PET-MAD-S 1.6 (machine-learned potential) run on GaAsO3 (No. 160) finished: conventional cell volume (hexagonal axes, 15 atoms) = 187.0 Å³
r²SCAN run on magnesium cadmium oxide (MgCd4O5) (No. 87) finished: volume of the unit cell = 247.4 Å³, number of atoms in the cell = 20
PET-OMAD-S (machine-learned potential) run on Ta2NbSbO10 (No. 6) finished: unit cell volume = 193.4 Å³, number of formula units Z = 1
r²SCAN run on RbHSO4 (No. 14) finished: volume of the unit cell = 411.3 Å³, number of atoms in the cell = 28, volume per atom = 14.69 Å³
GGA-PBEsol run on Li2BaSnO4 (I-42m) finished: cell volume V = 220.7 Å³, number of formula units Z = 2
PET-MAD-S 1.6 (machine-learned potential) run on MgBe4SSe4 (No. 44) finished: cell volume V = 364.5 Å³, number of formula units Z = 2
GGA-PBE run on scheelite-type BaWO4 (I41/a) finished: unit cell volume = 418.6 Å³, number of atoms in the cell = 24
rVV10 run on WZr3S2Se6 (No. 156) finished: unit cell volume = 288.0 Å³, number of formula units Z = 1
r²SCAN run on Li2NiNCl (No. 123) finished: cell volume = 68.45 Å³, number of atoms in the cell = 5
PET-OMAD-S (machine-learned potential) run on barium aluminum carbide (BaAl2C2) (No. 164) finished: unit cell volume (5 atoms) = 75.62 Å³
HSE run on AgNi (Pm-3m) finished: unit cell volume (Z = 1) = 27.91 Å³
r2SCANh run on magnesium beryllium hydride (MgBe2H6) (No. 4) finished: volume of the conventional unit cell (18 atoms) = 153.7 Å³
GGA-PBEsol run on Al5AsTe2Se2 (No. 71) finished: unit cell volume (20 atoms) = 423.4 Å³
r²SCAN run on LiTaPtCd intermetallic (No. 216) finished: unit cell volume = 253.9 Å³, number of atoms in the cell = 16, volume per atom = 15.87 Å³
PBEsol+SOC run on TiMo (Fd-3m) finished: conventional cell volume (16 atoms) = 247.2 Å³
r2SCAN+rVV10 run on rubidium aluminum titanium oxide (RbAlTiO4) (No. 11) finished: cell volume (Z = 2) = 180.0 Å³
r2SCAN+rVV10 run on In4Sb3Te (P3m1) finished: conventional cell volume (16 atoms) = 555.2 Å³
vdW-DF-cx run on erbium chloride (ErCl3) (No. 12) finished: conventional cell volume (Z = 4) = 477.8 Å³
r2SCAN+rVV10 run on GaSb3O6 (No. 36) finished: unit cell volume (40 atoms) = 614.4 Å³
PET-OMat-S (machine-learned potential) run on La2NiLiSn4 intermetallic (No. 38) finished: unit cell volume (Z = 2) = 393.3 Å³, volume per atom = 24.58 Å³
r²SCAN run on Ti4Fe5Sb4 (P-43m) finished: unit cell volume = 215.7 Å³, number of atoms in the cell = 13
r2SCAN+U run on manganese iron oxide (MnFeO2) (No. 26) finished: volume of the unit cell = 102.6 Å³, number of formula units Z = 2, volume per atom = 12.82 Å³
PET-OMAD-S (machine-learned potential) run on HfZn7 intermetallic (No. 225) finished: unit cell volume (Z = 4) = 490.4 Å³
r²SCAN run on Li2MgGeSe3S (P1) finished: unit-cell volume = 188.0 Å³, number of atoms in the cell = 8
r²SCAN run on Cu2ZrSiS5 (No. 5) finished: cell volume = 743.8 Å³, number of atoms in the cell = 36
r2SCAN+D4 run on C10H8N2S2 (No. 14) finished: unit cell volume (Z = 2) = 468.6 Å³, volume per atom = 10.65 Å³
r2SCAN+rVV10 run on Sb2STe2 (No. 160) finished: cell volume (hexagonal axes) = 443.2 Å³, number of formula units Z = 3
r²SCAN run on bismuth scandium aluminum oxide (Bi2ScAlO6) (No. 148) finished: conventional cell volume (hexagonal axes) = 366.2 Å³, number of formula units Z = 3
r²SCAN run on Hf4OsIr3 intermetallic (No. 229) finished: cell volume V = 277.3 Å³, number of formula units Z = 2, volume per atom = 17.33 Å³
r²SCAN run on scheelite-type LiErF4 finished: cell volume (Z = 4) = 277.2 Å³, volume per atom = 11.55 Å³
r²SCAN run on ilmenite-type ZnSiO3 (R-3) finished: conventional cell volume (hexagonal axes, 30 atoms) = 268.9 Å³
revTPSS run on Au finished: unit cell volume (4 atoms) = 68.09 Å³